Computed values

Q: What does r2SCAN give for rhombohedral AlLaO3 (space group R-3c) (+1.5% shear strain between [0001] and [11-20]) (remark: doubtful: two programs disagree under PBEsol)?
A: The longest La bond length in the first coordination shell is 2.861 angstrom.